Computed values

Au₂AgIn₂Sn (P4̄m2) / r²SCAN+SOC / volume of the conventional unit cell (6 atoms): 137.7 Å³
Sr₆IrO (P3̄1m) / r²SCAN+rVV10 / volume of the conventional unit cell (8 atoms): 315.8 Å³
Rb₂AgVS₄ (Fddd) / optB86b-vdW / volume of the conventional unit cell (Z = 8): 1752 Å³
CaMgS2 (P4/mmm) / PET-MAD-S 1.6 (machine-learned potential) / volume of the conventional unit cell (4 atoms): 82.37 Å³